calcium-ferrite-type CaGa₂O₄ (No. 62) by r2SCAN+rVV10 -> unit-cell volume 285.9 Å³, number of atoms in the cell 28